At the r²SCAN+rVV10 shifted to the HSE06 gap level, the neodymium bismuth iodide NdBiI6 [C2] (remark: 4f levels left out) shows an onset of direct absorption at 1 per μm of 3.69 eV, a calculated onset above band gap of 0.21 eV, an onset of direct absorption at 10 per μm of 3.76 eV, a direct absorption at 589 nm of 0.00 per μm and an efficiency of an ideal solar cell 0.5 μm thick by direct absorption of 0.6 %.
At the r²SCAN+rVV10 shifted to the HSE06 gap level, C10H22N4S2 [P21/c] shows an onset of direct absorption at 1 per μm of 5.44 eV, a calculated onset above band gap of 0.12 eV, an onset of direct absorption at 10 per μm of 5.77 eV, a direct absorption at 589 nm of 0.00 per μm and an efficiency of an ideal solar cell 0.5 μm thick by direct absorption of 0.0 %.
According to r²SCAN shifted to the HSE06 gap, the rubidium neptunium niobium oxide RbNpNbO6 [Imma] has an onset of direct absorption at 1 per μm of 3.80 eV, a calculated onset above band gap of 0.57 eV, an onset of direct absorption at 10 per μm of 4.06 eV, a direct absorption at 589 nm of 0.00 per μm and an efficiency of an ideal solar cell 0.5 μm thick by direct absorption of 0.4 %.
At the r²SCAN+rVV10 shifted to the HSE06 gap level, hafnium(IV) selenite [R3] shows an onset of direct absorption at 1 per μm of 5.74 eV, a calculated onset above band gap of 0.51 eV, an onset of direct absorption at 10 per μm of 5.78 eV, a direct absorption at 589 nm of 0.00 per μm and an efficiency of an ideal solar cell 0.5 μm thick by direct absorption of 0.0 %.
According to r²SCAN shifted to the HSE06 gap + spin-orbit coupling, Rb2Pb(CO3)2 [R-3m] has an onset of direct absorption at 1 per μm of 4.76 eV, a calculated onset above band gap of 0.16 eV, an onset of direct absorption at 10 per μm of 4.88 eV, a direct absorption at 589 nm of 0.00 per μm and an efficiency of an ideal solar cell 0.5 μm thick by direct absorption of 0.0 %.
According to r²SCAN+rVV10 shifted to the HSE06 gap, ZnMoTeO6 [P21212] has an onset of direct absorption at 1 per μm of 4.26 eV, a calculated onset above band gap of 0.12 eV, an onset of direct absorption at 10 per μm of 4.38 eV, a direct absorption at 589 nm of 0.00 per μm and an efficiency of an ideal solar cell 0.5 μm thick by direct absorption of 0.0 %.
According to r²SCAN shifted to the HSE06 gap, NaGd(SO4)2 [P21/m] has an onset of direct absorption at 1 per μm of 7.37 eV, a calculated onset above band gap of 0.21 eV, an onset of direct absorption at 10 per μm of 9.59 eV, a direct absorption at 589 nm of 0.00 per μm and an efficiency of an ideal solar cell 0.5 μm thick by direct absorption of 0.0 %.
At the r²SCAN+U shifted to the HSE06 gap level, ZnMnO(AsO4) [Pnma] shows an onset of direct absorption at 1 per μm of 3.05 eV, a calculated onset above band gap of 0.47 eV, an onset of direct absorption at 10 per μm of 3.59 eV, a direct absorption at 589 nm of 0.00 per μm and an efficiency of an ideal solar cell 0.5 μm thick by direct absorption of 3.7 %.
At the r²SCAN+rVV10 shifted to the HSE06 gap level, K2Mg2Se2S [C2/m] shows an onset of direct absorption at 1 per μm of 3.89 eV, a calculated onset above band gap of 0.39 eV, an onset of direct absorption at 10 per μm of 4.70 eV, a direct absorption at 589 nm of 0.00 per μm and an efficiency of an ideal solar cell 0.5 μm thick by direct absorption of 0.5 %.
According to r²SCAN shifted to the HSE06 gap, Li2TlTaS4 [I-42m] has an onset of direct absorption at 1 per μm of 2.83 eV, a calculated onset above band gap of 0.00 eV, an onset of direct absorption at 10 per μm of 2.95 eV, a direct absorption at 589 nm of 0.00 per μm and an efficiency of an ideal solar cell 0.5 μm thick by direct absorption of 6.6 %.
At the r²SCAN+rVV10 shifted to the HSE06 gap level, C7H13ClOPdS [P-1] shows an onset of direct absorption at 1 per μm of 3.46 eV, a calculated onset above band gap of 0.10 eV, an onset of direct absorption at 10 per μm of 3.58 eV, a direct absorption at 589 nm of 0.00 per μm and an efficiency of an ideal solar cell 0.5 μm thick by direct absorption of 1.5 %.
According to r²SCAN+rVV10 shifted to the HSE06 gap, C16H2Br2F10N4 [P-1] has an onset of direct absorption at 1 per μm of 2.78 eV, a calculated onset above band gap of 0.03 eV, an onset of direct absorption at 10 per μm of 2.79 eV, a direct absorption at 589 nm of 0.00 per μm and an efficiency of an ideal solar cell 0.5 μm thick by direct absorption of 7.3 %.
At the r²SCAN+U shifted to the HSE06 gap level, the strontium iron aluminum oxide Sr2FeAl3O8 [P21] shows an onset of direct absorption at 1 per μm of 5.10 eV, a calculated onset above band gap of 0.31 eV, an onset of direct absorption at 10 per μm of 5.31 eV, a direct absorption at 589 nm of 0.00 per μm and an efficiency of an ideal solar cell 0.5 μm thick by direct absorption of 0.0 %.
According to r²SCAN shifted to the HSE06 gap, BaVO2(PO4) [P21/c] has an onset of direct absorption at 1 per μm of 4.21 eV, a calculated onset above band gap of 0.11 eV, an onset of direct absorption at 10 per μm of 4.50 eV, a direct absorption at 589 nm of 0.00 per μm and an efficiency of an ideal solar cell 0.5 μm thick by direct absorption of 0.0 %.
According to r²SCAN shifted to the HSE06 gap, the cesium iridium hydride Cs3Ir2H9 [P63/mmc] has an onset of direct absorption at 1 per μm of 3.62 eV, a calculated onset above band gap of 0.11 eV, an onset of direct absorption at 10 per μm of 4.15 eV, a direct absorption at 589 nm of 0.00 per μm and an efficiency of an ideal solar cell 0.5 μm thick by direct absorption of 0.8 %.
According to r²SCAN shifted to the HSE06 gap, Cs3Y2(NH2)9 [R-3c] has an onset of direct absorption at 1 per μm of 4.38 eV, a calculated onset above band gap of 0.23 eV, an onset of direct absorption at 10 per μm of 5.53 eV, a direct absorption at 589 nm of 0.00 per μm and an efficiency of an ideal solar cell 0.5 μm thick by direct absorption of 0.0 %.
At the r²SCAN shifted to the HSE06 gap level, NaInP2O7 [P21/c] shows an onset of direct absorption at 1 per μm of 6.79 eV, a calculated onset above band gap of 0.84 eV, an onset of direct absorption at 10 per μm of 7.58 eV, a direct absorption at 589 nm of 0.00 per μm and an efficiency of an ideal solar cell 0.5 μm thick by direct absorption of 0.0 %.
According to r²SCAN shifted to the HSE06 gap, 54R-ZnS [R3m] has an onset of direct absorption at 1 per μm of 3.42 eV, a calculated onset above band gap of 0.03 eV, an onset of direct absorption at 10 per μm of 4.60 eV, a direct absorption at 589 nm of 0.00 per μm and an efficiency of an ideal solar cell 0.5 μm thick by direct absorption of 1.6 %.
According to r²SCAN shifted to the HSE06 gap, V2O3(SeO4)2 [C2/c] has an onset of direct absorption at 1 per μm of 3.88 eV, a calculated onset above band gap of 0.14 eV, an onset of direct absorption at 10 per μm of 4.09 eV, a direct absorption at 589 nm of 0.00 per μm and an efficiency of an ideal solar cell 0.5 μm thick by direct absorption of 0.2 %.
At the r²SCAN+U shifted to the HSE06 gap level, clinopyroxene NaFeGe2O6 shows an onset of direct absorption at 1 per μm of 4.21 eV, a calculated onset above band gap of 0.03 eV, an onset of direct absorption at 10 per μm of 4.64 eV, a direct absorption at 589 nm of 0.00 per μm and an efficiency of an ideal solar cell 0.5 μm thick by direct absorption of 0.0 %.
At the r²SCAN+U shifted to the HSE06 gap level, Cs2NaVF6 [C2/m] shows an onset of direct absorption at 1 per μm of 7.22 eV, a calculated onset above band gap of 3.58 eV, an onset of direct absorption at 10 per μm of 7.61 eV, a direct absorption at 589 nm of 0.00 per μm and an efficiency of an ideal solar cell 0.5 μm thick by direct absorption of 0.1 %.
At the r²SCAN+rVV10 shifted to the HSE06 gap level, Rb7H5Se [Cmcm] shows an onset of direct absorption at 1 per μm of 3.09 eV, a calculated onset above band gap of 0.05 eV, an onset of direct absorption at 10 per μm of 3.83 eV, a direct absorption at 589 nm of 0.00 per μm and an efficiency of an ideal solar cell 0.5 μm thick by direct absorption of 2.3 %.
According to r²SCAN+rVV10 shifted to the HSE06 gap, BeH2Br2 [C2/c] has an onset of direct absorption at 1 per μm of 6.20 eV, a calculated onset above band gap of 0.68 eV, an onset of direct absorption at 10 per μm of 7.65 eV, a direct absorption at 589 nm of 0.00 per μm and an efficiency of an ideal solar cell 0.5 μm thick by direct absorption of 0.0 %.
At the r²SCAN+rVV10 shifted to the HSE06 gap level, C11H16N3O8P [P-1] shows an onset of direct absorption at 1 per μm of 2.97 eV, a calculated onset above band gap of 0.00 eV, an onset of direct absorption at 10 per μm of 2.99 eV, a direct absorption at 589 nm of 0.00 per μm and an efficiency of an ideal solar cell 0.5 μm thick by direct absorption of 4.9 %.
At the r²SCAN+rVV10 shifted to the HSE06 gap level, C16H16BrF3O2 [P21] shows an onset of direct absorption at 1 per μm of 4.14 eV, a calculated onset above band gap of 0.05 eV, an onset of direct absorption at 10 per μm of 4.17 eV, a direct absorption at 589 nm of 0.00 per μm and an efficiency of an ideal solar cell 0.5 μm thick by direct absorption of 0.0 %.
At the r²SCAN shifted to the HSE06 gap level, Rb3Pd2F7 [I4/mmm] shows an onset of direct absorption at 1 per μm of 3.96 eV, a calculated onset above band gap of 0.17 eV, an onset of direct absorption at 10 per μm of 3.96 eV, a direct absorption at 589 nm of 0.00 per μm and an efficiency of an ideal solar cell 0.5 μm thick by direct absorption of 0.0 %.
According to r²SCAN shifted to the HSE06 gap, Zn2TiON2 [Cmc21] has an onset of direct absorption at 1 per μm of 3.44 eV, a calculated onset above band gap of 0.07 eV, an onset of direct absorption at 10 per μm of 4.30 eV, a direct absorption at 589 nm of 0.00 per μm and an efficiency of an ideal solar cell 0.5 μm thick by direct absorption of 1.3 %.